DFT results

ordered Cs0.5K0.5AuSe (Amm2, #38); HSE; highest Γ-point phonon frequency of the simulation cell: 230.9 cm⁻¹
monoclinic zirconium dioxide (P21/c, #14); r²SCAN (remark: doubtful: two programs disagree under PBEsol); highest Γ-point phonon frequency of the simulation cell: 747.8 cm⁻¹
Co2NiCuAl2In2 (Pmm2), 1 + 1 superlattice; SevenNet-0 (machine-learned potential); highest Γ-point phonon frequency of the simulation cell: 293.1 cm⁻¹
Ti3Ag (Pm-3n, #223); PET-MAD-S 1.6 (machine-learned potential); highest Γ-point phonon frequency of the simulation cell: 272.1 cm⁻¹
InGa2AlP4 (I-4); r²SCAN+D4; highest Γ-point phonon frequency of the simulation cell: 429.2 cm⁻¹; enthalpy of mixing ΔH_mix from the I-42m end members In3AlP4 and Ga3AlP4: 10.23 meV/atom
MgVO2 (C2/m, #12), ε_[100] = +1%, uniaxial; HSE; highest Γ-point phonon frequency of the simulation cell: 571.7 cm⁻¹; largest local magnetic moment (spin contribution): 2.357 Bohr magnetons; E(ε) − E(0): 0.764 meV/atom; uniaxial stress (+ tensile, − compressive): 2.560 GPa